tetragonal Ru₂CoNi (P4/mmm) | GGA-PBE (remark: doubtful: the cell is unstable against strain in DFT) | elastic constant C11: 175.7 GPa | elastic constant C12: 313.8 GPa | elastic constant C13: 223.7 GPa | elastic constant C33: 264.9 GPa | elastic constant C44: 158.7 GPa
orthorhombic BaGd₂O₄ (Cmcm) | r²SCAN | largest atomic moment: 6.83 μB | magnetisation: 0.00 T | lead of parallel spins over the best other order: -3 meV per magnetic atom
cubic TiNb (Pm-3m) | r²SCAN | largest atomic moment: 0.92 μB | magnetisation: 0.00 T | size of the spin polarisation at Fermi level: 0.0 % | lead of parallel spins over the best other order: -38 meV per magnetic atom
KHgP (P-6m2) | HSEsol | calculated band gap: 0.0 eV
trigonal Os₂SbO₆ (P-31m) | r2SCAN+rVV10 | magnetic moment: 0.0 μB per atom
orthorhombic BaIBr (barium bromoiodide) (Pnma) | r2SCAN+rVV10 | density: 5.16 g/cm³ | energy above competing phases: -46 meV/atom | cohesive energy: 4.09 eV/atom; vs experiment: BaIBr (Pnma): density = 5.2 g/cm³ (single crystal, Eu-doped)
triclinic CuNi₂O₄ (P-1) | r²SCAN | largest atomic moment: 1.52 μB | magnetisation: 0.00 T | size of the spin polarisation at Fermi level: 0.0 %
rhombohedral Al₃CrO₆ (R3), gap: HSE06, wavelength: 589, thickness: 500 | r2SCAN+U | calculated Kane energy of the transition across the least direct gap: 0.00 eV